{"compound": "a-Ta₀.₉₄Hf₀.₀₆Ox", "method": "r²SCAN+rVV10", "remark": "a learned potential made the glass", "phonon entropy at 300 K [k_B per atom]": 2.43, "zero-point vibrational energy [meV atom⁻¹]": 71.8}
{"compound": "YTi₃O₆", "space_group": "R3, No. 146", "method": "PBEsol+DMFT", "Sommerfeld coefficient [mJ/(mol K²)]": 20.85}
{"compound": "Y₂Ni₂Sn", "space_group": "P4/mbm, No. 127", "method": "DFT-r2SCAN", "formation energy relative to the convex hull [meV atom⁻¹]": 37, "cohesive energy E_c [eV atom⁻¹]": 4.73, "Fermi-level density of states [per eV per atom]": 0.52, "unrenormalised electronic heat capacity coefficient [mJ/(mol K²)]": 6.15, "ρ_calc [g/cm3]": 6.95, "energy of formation including the spin-orbit interaction [eV atom⁻¹]": -0.568}
{"compound": "La₃Cu₃Zn", "space_group": "Cmcm, No. 63", "method": "DFT-r2SCAN", "formation energy relative to the convex hull [meV atom⁻¹]": 28, "cohesive energy E_c [eV atom⁻¹]": 3.76, "Fermi-level density of states [per eV per atom]": 0.91, "unrenormalised electronic heat capacity coefficient [mJ/(mol K²)]": 15.05, "ρ_calc [g/cm3]": 7.06}
{"compound": "Ti6CSb", "space_group": "R-3", "method": "DFT-r2SCAN", "formation energy relative to the convex hull [meV atom⁻¹]": 43, "cohesive energy E_c [eV atom⁻¹]": 5.24, "Fermi-level density of states [per eV per atom]": 0.53, "unrenormalised electronic heat capacity coefficient [mJ/(mol K²)]": 9.92, "ρ_calc [g/cm3]": 5.38, "energy of formation including the spin-orbit interaction [eV atom⁻¹]": -0.460}
{"compound": "YSi₂N₃", "space_group": "Pnna, No. 52", "method": "PET-MAD, harmonic, at constant volume, on a structure that the potential relaxed and DFT didn't", "MLIP harmonic C_V(298 K) [J/(mol K)]": 99.0}
{"compound": "Co2Fe", "space_group": "C2/c", "method": "PBEsol+DMFT", "Sommerfeld coefficient [mJ/(mol K²)]": 32.88}
{"compound": "NiAuIn2", "space_group": "P-3m1", "method": "PBEsol+DMFT", "Sommerfeld coefficient [mJ/(mol K²)]": 4.220}
{"compound": "Ca₄PtAgAu₂", "space_group": "R-3m, No. 166", "method": "DFT-r2SCAN", "formation energy relative to the convex hull [meV atom⁻¹]": 39, "cohesive energy E_c [eV atom⁻¹]": 3.69, "Fermi-level density of states [per eV per atom]": 0.69, "unrenormalised electronic heat capacity coefficient [mJ/(mol K²)]": 12.96, "ρ_calc [g/cm3]": 7.71, "energy of formation including the spin-orbit interaction [eV atom⁻¹]": -0.711}
{"compound": "La₂Mg₄NiAg", "space_group": "Amm2, No. 38", "method": "DFT-r2SCAN", "formation energy relative to the convex hull [meV atom⁻¹]": 9, "cohesive energy E_c [eV atom⁻¹]": 2.99, "Fermi-level density of states [per eV per atom]": 0.49, "unrenormalised electronic heat capacity coefficient [mJ/(mol K²)]": 9.12, "ρ_calc [g/cm3]": 4.70}
{"compound": "LaCu₂GeSi", "space_group": "I4mm, No. 107", "method": "DFT-r2SCAN", "formation energy relative to the convex hull [meV atom⁻¹]": 0.0, "cohesive energy E_c [eV atom⁻¹]": 4.66, "Fermi-level density of states [per eV per atom]": 0.29, "unrenormalised electronic heat capacity coefficient [mJ/(mol K²)]": 3.40, "ρ_calc [g/cm3]": 6.94}
{"compound": "Sc8Hf", "space_group": "I4/mmm", "method": "DFT-r2SCAN", "formation energy relative to the convex hull [meV atom⁻¹]": 87, "cohesive energy E_c [eV atom⁻¹]": 4.20, "Fermi-level density of states [per eV per atom]": 1.30, "unrenormalised electronic heat capacity coefficient [mJ/(mol K²)]": 27.63, "ρ_calc [g/cm3]": 4.01, "energy of formation including the spin-orbit interaction [eV atom⁻¹]": 0.085}
{"compound": "Sr₂GdMoO₆", "space_group": "P2₁/c, No. 14", "method": "r²SCAN+U", "phonon entropy at 50 K [J/(mol K)]": 19, "phonon entropy at 100 K [J/(mol K)]": 69, "phonon entropy at 200 K [J/(mol K)]": 166, "phonon entropy at 298 K [J/(mol K)]": 242, "phonon entropy at 600 K [J/(mol K)]": 399, "phonon entropy at 1000 K [J/(mol K)]": 522}
{"compound": "BaPtZn2Ge", "space_group": "I4mm", "method": "DFT-r2SCAN", "formation energy relative to the convex hull [meV atom⁻¹]": 76, "cohesive energy E_c [eV atom⁻¹]": 3.50, "Fermi-level density of states [per eV per atom]": 0.38, "unrenormalised electronic heat capacity coefficient [mJ/(mol K²)]": 4.45, "ρ_calc [g/cm3]": 8.41, "energy of formation including the spin-orbit interaction [eV atom⁻¹]": -0.571}
{"compound": "La7As5P", "space_group": "Cmcm", "method": "r²SCAN+rVV10", "formation energy relative to the convex hull [meV atom⁻¹]": 35, "cohesive energy E_c [eV atom⁻¹]": 5.39, "Fermi-level density of states [per eV per atom]": 0.39, "unrenormalised electronic heat capacity coefficient [mJ/(mol K²)]": 12.1, "ρ_calc [g/cm3]": 5.88}
{"compound": "La₂YInO", "space_group": "P4/mmm, No. 123", "method": "r²SCAN+rVV10", "formation energy relative to the convex hull [meV atom⁻¹]": 28, "cohesive energy E_c [eV atom⁻¹]": 5.25, "Fermi-level density of states [per eV per atom]": 0.64, "unrenormalised electronic heat capacity coefficient [mJ/(mol K²)]": 7.55, "ρ_calc [g/cm3]": 6.72}
{"compound": "a-SiH (atomic ratio Si:H = 71:29, 2.056 g/cm3)", "method": "r²SCAN+rVV10", "remark": "a learned potential made the glass", "phonon entropy at 300 K [k_B per atom]": 1.98, "zero-point vibrational energy [meV atom⁻¹]": 102}
{"compound": "TlBa5I4", "space_group": "I4/m", "method": "r²SCAN+rVV10", "formation energy relative to the convex hull [meV atom⁻¹]": 0.0, "cohesive energy E_c [eV atom⁻¹]": 3.36, "Fermi-level density of states [per eV per atom]": 0.33, "unrenormalised electronic heat capacity coefficient [mJ/(mol K²)]": 7.7, "ρ_calc [g/cm3]": 5.33, "energy of formation including the spin-orbit interaction [eV atom⁻¹]": -1.431}
{"compound": "Tl2PuSnS4", "space_group": "P2/m", "method": "r²SCAN+rVV10", "formation energy relative to the convex hull [meV atom⁻¹]": 44, "cohesive energy E_c [eV atom⁻¹]": 4.00, "Fermi-level density of states [per eV per atom]": 0.23, "unrenormalised electronic heat capacity coefficient [mJ/(mol K²)]": 4.32, "ρ_calc [g/cm3]": 7.11, "energy of formation including the spin-orbit interaction [eV atom⁻¹]": -0.941}
{"compound": "NbFeCoGa", "space_group": "F-43m, No. 216", "method": "DFT-r2SCAN", "formation energy relative to the convex hull [meV atom⁻¹]": 86, "cohesive energy E_c [eV atom⁻¹]": 4.90, "Fermi-level density of states [per eV per atom]": 0.32, "unrenormalised electronic heat capacity coefficient [mJ/(mol K²)]": 3.04, "ρ_calc [g/cm3]": 8.73}
{"compound": "HfZn₃", "space_group": "R-3m, No. 166", "method": "DFT-r2SCAN", "formation energy relative to the convex hull [meV atom⁻¹]": 17, "cohesive energy E_c [eV atom⁻¹]": 2.92, "Fermi-level density of states [per eV per atom]": 0.38, "unrenormalised electronic heat capacity coefficient [mJ/(mol K²)]": 3.60, "ρ_calc [g/cm3]": 9.87, "energy of formation including the spin-orbit interaction [eV atom⁻¹]": -0.223}
{"compound": "BiInSe₂", "space_group": "R-3m, No. 166", "method": "r²SCAN+rVV10", "formation energy relative to the convex hull [meV atom⁻¹]": 90, "cohesive energy E_c [eV atom⁻¹]": 3.08, "Fermi-level density of states [per eV per atom]": 0.03, "unrenormalised electronic heat capacity coefficient [mJ/(mol K²)]": 0.24, "ρ_calc [g/cm3]": 7.13, "energy of formation including the spin-orbit interaction [eV atom⁻¹]": -0.392}
{"compound": "Pt₂CoRu₅Al₈", "space_group": "I4/mmm, No. 139", "method": "PBEsol+DMFT", "Sommerfeld coefficient [mJ/(mol K²)]": 18.53}
{"compound": "AgInS₂", "space_group": "R-3m, No. 166", "method": "DFT-r2SCAN", "phonon entropy at 50 K [J/(mol K)]": 29.2, "phonon entropy at 100 K [J/(mol K)]": 62.0, "phonon entropy at 200 K [J/(mol K)]": 112.8, "phonon entropy at 298 K [J/(mol K)]": 148.0, "phonon entropy at 600 K [J/(mol K)]": 214.8, "phonon entropy at 1000 K [J/(mol K)]": 265.2}